Calculated properties

crystal & symmetry & method & result & experimental value \\
\hline
NiAuBi3 & P21/m & MACE-MPA-0 (machine-learned potential) & formation energy -0.06 eV/atom & - \\
tetragonal SrMoO4 & - & r2SCAN+U & formation energy -2.68 eV/atom & formation enthalpy = -370 kcal/mol, or -2.67 eV/atom (298 K) \\
Lu3Y13O24 & P1 & r2SCAN & shear modulus 67.5 GPa; Young's modulus 176 GPa; Poisson ratio 0.31; density 5.82 g/cm³; hydrostatic bulk modulus 151 GPa; universal anisotropy index 0.10 & - \\
BaPtAuSb2 & P21/m & r2SCAN+rVV10 & volume 25.2 Å³/atom & - \\